First-principles data

When Ca2CuZn intermetallic (Amm2, No. 38) is calculated with DFT-r2SCAN, the unit cell volume (Z = 2) is 199.8 Å³.
When diamond (C) is calculated with DFT-PBEsol, the unit cell volume (8 atoms) is 44.99 Å³.
We ran r2SCAN+U on MoP2O7 (Pa-3) and found that its unit cell volume is 568.0 Å³ and its number of atoms in the cell is 40.
We ran PET-OMat-S (machine-learned potential) on TiNb2Sn intermetallic (P4_2/mmc, No. 131) and found that its unit cell volume is 149.3 Å³ and its number of formula units Z is 2.
When Ti2CuAl (Pmmm) is calculated with SevenNet-l3i5 (machine-learned potential), the unit cell volume is 60.53 Å³ and the number of atoms in the cell is 4.
We ran DFT-PBEsol on Ti5VC3N3 (P3m1, No. 156) and found that its cell volume V is 112.9 Å³ and its number of formula units Z is 1.
We ran DFT-HSE06 on Nb2GaC MAX phase and found that its conventional cell volume is 114.3 Å³, its number of atoms in the cell is 8 and its volume per atom is 14.29 Å³.
When Si7C5 (P31m, No. 157) is calculated with TPSS, the unit cell volume (12 atoms) is 140.8 Å³ and the volume per atom is 11.74 Å³.